Calculated properties

compound & symmetry & functional & result \\
\hline
Na₂P₂Si & Ibam & r2SCAN meta-GGA & cell volume (Z = 4) 435.0 Å³ \\
CaAg8Zn4 & I4/mmm & r2SCAN meta-GGA & cell volume (Z = 2) 452.7 Å³ \\